Simulation summary

Nb3Mn8Al (space group Cm); DFT-r2SCAN; ħω_p 1.47 eV; root mean square (RMS) electron velocity on the Fermi surface 1.30 ×10⁵ m/s; ρλ 32.9 ×10⁻¹⁶ Ω m²; smallest principal plasma frequency 0.91 eV; maximum Drude plasma frequency 2.06 eV; ρλ product along the best axis 18.2 ×10⁻¹⁶ Ω m²
NaW2O2Br6 (space group Imm2); r2SCAN+U+rVV10; ħω_p 1.82 eV; root mean square (RMS) electron velocity on the Fermi surface 5.68 ×10⁵ m/s; ρλ 91.1 ×10⁻¹⁶ Ω m²; smallest principal plasma frequency 0.05 eV; maximum Drude plasma frequency 3.15 eV; ρλ product along the best axis 30.4 ×10⁻¹⁶ Ω m²
La3Mg7In4 (space group C2/m); DFT-r2SCAN; ħω_p 2.38 eV; root mean square (RMS) electron velocity on the Fermi surface 4.01 ×10⁵ m/s; ρλ 37.8 ×10⁻¹⁶ Ω m²; smallest principal plasma frequency 2.03 eV; maximum Drude plasma frequency 2.77 eV; ρλ product along the best axis 29.0 ×10⁻¹⁶ Ω m²
Fe3PdAs4 (space group Pm); DFT-r2SCAN; ħω_p 2.26 eV; root mean square (RMS) electron velocity on the Fermi surface 3.16 ×10⁵ m/s; ρλ 33.9 ×10⁻¹⁶ Ω m²; smallest principal plasma frequency 1.94 eV; maximum Drude plasma frequency 2.54 eV; ρλ product along the best axis 29.1 ×10⁻¹⁶ Ω m²
TaRh2Au (space group P4/mmm); DFT-r2SCAN; ħω_p 2.76 eV; root mean square (RMS) electron velocity on the Fermi surface 6.21 ×10⁵ m/s; ρλ 46.6 ×10⁻¹⁶ Ω m²; smallest principal plasma frequency 2.30 eV; maximum Drude plasma frequency 2.96 eV; ρλ product along the best axis 41.7 ×10⁻¹⁶ Ω m²
SrOs2O8 (space group C2/m); r2SCAN+rVV10; ħω_p 0.96 eV; root mean square (RMS) electron velocity on the Fermi surface 1.11 ×10⁵ m/s; ρλ 61.2 ×10⁻¹⁶ Ω m²; smallest principal plasma frequency 0.86 eV; maximum Drude plasma frequency 1.04 eV; ρλ product along the best axis 52.5 ×10⁻¹⁶ Ω m²
Nb3Ru3Ir2 (space group Pmmm); DFT-r2SCAN; ħω_p 4.95 eV; root mean square (RMS) electron velocity on the Fermi surface 4.85 ×10⁵ m/s; ρλ 10.7 ×10⁻¹⁶ Ω m²; smallest principal plasma frequency 4.05 eV; maximum Drude plasma frequency 5.36 eV; ρλ product along the best axis 8.68 ×10⁻¹⁶ Ω m²
MgPd2Ga (space group Cmcm); DFT-r2SCAN; ħω_p 7.09 eV; root mean square (RMS) electron velocity on the Fermi surface 9.02 ×10⁵ m/s; ρλ 9.06 ×10⁻¹⁶ Ω m²; smallest principal plasma frequency 6.88 eV; maximum Drude plasma frequency 7.39 eV; ρλ product along the best axis 8.30 ×10⁻¹⁶ Ω m²
Au3InSn (space group P21/m); DFT-r2SCAN; ħω_p 6.16 eV; root mean square (RMS) electron velocity on the Fermi surface 9.43 ×10⁵ m/s; ρλ 12.7 ×10⁻¹⁶ Ω m²; smallest principal plasma frequency 6.09 eV; maximum Drude plasma frequency 6.25 eV; ρλ product along the best axis 12.4 ×10⁻¹⁶ Ω m²
La2CuAg3Sn4 (space group P-4m2); DFT-r2SCAN; ħω_p 4.23 eV; root mean square (RMS) electron velocity on the Fermi surface 6.47 ×10⁵ m/s; ρλ 19.1 ×10⁻¹⁶ Ω m²; smallest principal plasma frequency 3.17 eV; maximum Drude plasma frequency 4.68 eV; ρλ product along the best axis 15.9 ×10⁻¹⁶ Ω m²
Hf2Ru5GaB2 (space group P4/mbm); DFT-r2SCAN; ħω_p 3.57 eV; root mean square (RMS) electron velocity on the Fermi surface 3.30 ×10⁵ m/s; ρλ 14.7 ×10⁻¹⁶ Ω m²; smallest principal plasma frequency 2.73 eV; maximum Drude plasma frequency 4.82 eV; ρλ product along the best axis 9.11 ×10⁻¹⁶ Ω m²
Cu10Sb3 (space group P63/m); DFT-r2SCAN; ħω_p 3.52 eV; root mean square (RMS) electron velocity on the Fermi surface 5.54 ×10⁵ m/s; ρλ 24.3 ×10⁻¹⁶ Ω m²; smallest principal plasma frequency 2.90 eV; maximum Drude plasma frequency 4.51 eV; ρλ product along the best axis 15.8 ×10⁻¹⁶ Ω m²